Computed values

Q: What does r²SCAN + SOC give for ScAlCO in P6<sub>3</sub>mc, #186?
A: The energy separation of the spin-split valence bands is 0.00 meV and the conduction band spin-splitting energy is 0.00 meV.

Q: What does r²SCAN + SOC give for Cs<sub>2</sub>PO<sub>3</sub>F in Pnma, #62?
A: The energy separation of the spin-split valence bands is 0.00 meV, the spin-splitting parameter α of the valence band is 0.00 eV Å, the conduction band spin-splitting energy is 0.00 meV and the conduction-band spin-splitting coefficient α is 0.00 eV Å.